C6H4MoN6O8Zn2 (space group I-42m) / r2SCAN+rVV10 shifted to the HSE06 gap / refractive index at long wavelengths 1.70 / electronic permittivity 2.90 / refractive index at 589 nm 1.78 / birefringence at long wavelengths 0.186 / birefringence at 589 nm 0.277 / Abbe number 11
hexagonal rubidium magnesium trifluoride (space group P6₃/mmc), Ba_{Rb} defect, Wyckoff site 2b, x = 0, y = 0, z = 0.25, growth conditions minimizing the defect formation energy / r2SCAN with HSE06 band edges (remark: further charges may be stable) / formation energy with Fermi level at valence band top (charge +1) -6.97 eV / formation energy with Fermi level at valence band top (charge 0) 1.70 eV
half-Heusler YPdSb (space group F-43m) / r2SCAN / electronic permittivity 15.7 / ionic permittivity 2.31 / refractive index 3.96 / birefringence 0.000 / reflectance below the gap 0.356 / electronic polarisability 14.1 Å³ per formula unit
Ba₄GaI₂Br (space group P2/m) / r2SCAN+rVV10 / states at Fermi level with spin-orbit coupling 0.37 per eV per atom
MoO(SO4) (space group P-1), at 300 K / r2SCAN+U / isochoric heat capacity 2.16 MJ/(m³ K)
Sr3Sb2O8 (space group R-3m) / PBEsol / lowest optical phonon at the zone centre (negative if imaginary) -110.8 cm⁻¹ / mean electronic relative permittivity 3.719 / long-wavelength refractive index (mean over directions) 1.929 / birefringence (extraordinary less ordinary index) 0.017
FeIr₈ (space group I4/mmm) / r2SCAN / bulk modulus 344 GPa
YHfSbO6 (space group P-31c) / r2SCAN / energy above hull 72 meV/atom / cohesive energy 6.29 eV/atom / density 6.77 g/cm³ / formation energy with spin-orbit coupling -2.943 eV/atom